Computed values

When Al3TaTi4 [P4/mmm] is calculated with r²SCAN, the density of states at the Fermi level is 0.67 per eV per atom.

We ran r²SCAN on Y2UAs3 [I4/mmm] and found that its DOS(E_F) (with SOC) is 0.34 per eV per atom.

We ran HSE06 on a Ti-on-Pb antisite defect in tetragonal TiPbO3 (remark: further charges may be stable) and found that its (+2/+1) CTL above the VBM is 1.52 eV and its (+2/+1) CTL below the CBM is 1.60 eV.

When p-type transport in Bi2SmLi3 [P-3m1] is calculated with HSE06, the thermoelectric power at 900 K and a carrier density of 1e+18 cm⁻³ is -4 uV/K, the thermoelectric power at 900 K and a carrier density of 1e+19 cm⁻³ is 9 uV/K and the thermoelectric power at 900 K and a carrier density of 1e+20 cm⁻³ is 86 uV/K.

When the (100) surface of AlZrTaO6 [P42nm] (9.3 Å film) is calculated with HSE06, the surface electron affinity is 4.02 eV.

When the interface between La and α-Ga2O3(11-20) is calculated with r²SCAN, the γ_int is -7.85 J/m2.

When Bi2La4PN2 [C2/m] is calculated with r2SCAN+rVV10, the unscreened plasma frequency is 2.20 eV, the square root of the mean-square Fermi velocity is 4.52 ×10⁵ m/s, the resistivity–mean free path product (ρλ) is 53.7 ×10⁻¹⁶ Ω m², the lowest plasma frequency ω_p is 0.66 eV, the largest principal value of ω_p is 3.50 eV and the best-axis ρλ is 26.0 ×10⁻¹⁶ Ω m².

We ran PBEsol on Al2B2P3As [P3m1] and found that its average DOS within approximately ±0.2 eV of the Fermi level is 0.086 states/eV per atom.

We ran HSE06 on CeS2I2 [P-1] and found that its theoretical lowest direct bandgap is 1.68 eV, its theoretical electronic band gap E_g with SOC included is 1.57 eV and its theoretical minimum direct band gap with spin-orbit coupling is 1.60 eV.

When Ga4Ag4Ca3 [Immm] is calculated with r²SCAN, the theoretical E_gap is 0.00 eV.

When Ni4PdSc5 [P4/mmm] is calculated with PBEsol, the average DOS within approximately ±0.2 eV of the Fermi level is 0.671 states/eV per atom.

We ran r²SCAN on Ni2ErGe2 [I4/mmm] and found that its RMS Fermi speed is 0.51 ×10⁶ m/s, its ħω_ln is 12 meV, its α²F(ω)/ω-weighted RMS phonon energy is 16 meV, its λ⟨(ħω)²⟩ is 120 meV², its phonon energy ħω where cumulative λ(ω) reaches λ/2 is 11 meV and its ħω_max is 34 meV.

We ran r2SCAN+rVV10 on amorphous Ge29As21Te42Se8 (remark: a learned potential made the glass; this method failed its lab check; its conductivities tend to be low) and found that its 100 K thermal conductivity by the Allen-Feldman (AF) method is 0.126 W m⁻¹ K⁻¹, its 150 K thermal conductivity by the Allen-Feldman (AF) method is 0.132 W m⁻¹ K⁻¹, its 200 K thermal conductivity by the Allen-Feldman (AF) method is 0.134 W m⁻¹ K⁻¹, its 250 K thermal conductivity by the Allen-Feldman (AF) method is 0.135 W m⁻¹ K⁻¹, its 400 K thermal conductivity by the Allen-Feldman (AF) method is 0.137 W m⁻¹ K⁻¹ and its 500 K thermal conductivity by the Allen-Feldman (AF) method is 0.137 W m⁻¹ K⁻¹.

We ran r²SCAN on Zn2Ni4RhCoC2 [I4/mmm] and found that its c33 is 450.1 GPa, its c44 is 68.47 GPa, its ν (Hill average) is 0.332, its polycrystalline longitudinal elastic wave velocity v_l is 6.275 km/s, its isotropic aggregate V_S is 3.146 km/s and its Debye temperature from elastic constants is 475.9 K.

We ran HSE06 on BaSi2 [P6/mmm] ((11-20)-plane biaxial strain: -1%) and found that its theoretical E_gap is 0.00 eV. Measurements on unstrained BaSi2 (phase not stated) find a band gap of 1.3 eV (indirect, approximate).

We ran r²SCAN on Zn3Se2S [Cc] and found that its high-frequency edge of the phonon DOS is 323 cm⁻¹, its highest long-wavelength LO phonon frequency ω_LO is 323 cm⁻¹, its first moment of the normalized phonon density of states is 173 cm⁻¹, its Debye temperature θ_D from the average phonon frequency is 333 K, its maximum phonon gap width Δω_max is 45 cm⁻¹ and its zero-point vibrational energy (ZPVE) is 32.3 meV per atom.

When RuAs2(010) with a LuIr2(111) overlayer is calculated with r2SCAN+rVV10, the shortest nearest-neighbour distance across the interface is 2.48 Å and the interface dipole is -0.92 eV.

We ran HSE06 on AgPdC2 [R-3m] and found that its E_form is 1.88 eV/atom.

We ran r²SCAN on PtLi2Na2O4 [C2/m] and found that its hull distance is 64 meV per atom, its energy of cohesion is 3.97 eV/atom, its crystallographic density D_x is 5.52 g/cm3 and its E_form (SOC) is -1.497 eV/atom.

We ran r2SCAN+rVV10 on rock-salt CeP and found that its pressure coefficient of the highest-frequency mode is 8.0 cm-1/GPa, its mode Grüneisen parameter γ of the highest optical phonon is 2.26, its minimum of −∂ln ω_i/∂ln V over modes with ω_i ≥ 50 cm-1 is 2.26 and its B_0 is 65 GPa.

When zinc-blende InP (temperature: 300) is calculated with Boltzmann equation in r2SCAN+rVV10, the average lattice thermal conductivity at 300 K (r2SCAN+rVV10) is 70.4 W m⁻¹ K⁻¹, the lattice contribution to the thermal conductivity along the least conducting axis at 300 K, calculated by solving the BTE with the r²SCAN functional is 70.42 W m⁻¹ K⁻¹, the lattice thermal conductivity anisotropy ratio κ_max/κ_min at 300 K (BTE, r2SCAN) is 1.00, the average relative linewidth ⟨Γ/ω⟩ at 300 K from the r2SCAN phonon Boltzmann equation is 0.30 % and the fractional contribution of intermode tunnelling to κ_ph at T = 300 K from the phonon Boltzmann equation in r2SCAN is 0.00 %. As measured, it has a thermal conductivity of 70 W/(m K) (zincblende, 298 K).

When RuCrTa2 [P4/mmm] is calculated with r2SCAN+SOC, the average DOS within approximately ±0.2 eV of the Fermi level is 0.307 states/eV per atom.

We ran r²SCAN on Sn3AlV12 [Pmmm] and found that its electron occupation of the 3d subshell per vanadium atom is 4.0, its occupied V 3d band center relative to the Fermi level is -1.49 eV, its electron occupation of the 3p subshell per aluminum atom is 2.7, its occupied Al 3p band center relative to the Fermi level is -2.54 eV, its electron occupation of the 5s subshell per tin atom is 1.3 and its occupied Sn 5s band center relative to the Fermi level is -8.60 eV.

We ran r2SCAN+rVV10 on CuGaI2Br2 [P1] and found that its hull distance is 6 meV per atom, its energy of cohesion is 2.77 eV/atom, its crystallographic density D_x is 4.76 g/cm3 and its E_form (SOC) is -0.588 eV/atom.

When BaPt3Si [P4mm] is calculated with r²SCAN, the Fermi-level DOS projected onto Ba 5d orbitals (per eV per Ba atom) is 0.13, the Fermi-level DOS projected onto Pt 5d orbitals (per eV per Pt atom) is 0.13 and the Fermi-level DOS projected onto Si 3p orbitals (per eV per Si atom) is 0.18.

We ran r²SCAN on Ta3LaBa3O12 [R3m] and found that its hull distance is 42 meV per atom, its energy of cohesion is 6.92 eV/atom, its crystallographic density D_x is 8.08 g/cm3 and its E_form (SOC) is -3.335 eV/atom.

We ran r²SCAN on In3CoSc3Ge2 [P-62m] and found that its absolute value of the nuclear quadrupole coupling constant of cobalt is 30.5 MHz, its Co NQR frequency ν_NQR (highest line) is 6.53 MHz, its zz component of the In electric-field-gradient tensor in its principal axis system is -13.0 ×10²¹ V/m², its EFG asymmetry parameter η at the In site is 0.22, its absolute value of the nuclear quadrupole coupling constant of indium is 242 MHz and its In NQR frequency ν_NQR (highest line) is 40.2 MHz.

We ran r²SCAN on ScLi2KCl6 [R3] and found that its hull distance is 36 meV per atom, its energy of cohesion is 3.82 eV/atom and its crystallographic density D_x is 2.18 g/cm3.

We ran r²SCAN on Pt3MnLa2Si4 [P-4m2] and found that its E_form is -1.08 eV/atom.

We ran r2SCAN+rVV10 on PuCdRbS3 [P21/m] and found that its V/N is 28.9 Å^3/atom.

When AgSr4Ba3 [P4/mmm] is calculated with r²SCAN, the V/N is 52.4 Å^3/atom.

When B2 AlCo ((111)-plane biaxial strain: +3%) is calculated with MS-PBEl, the V/N is 11.9 Å^3/atom.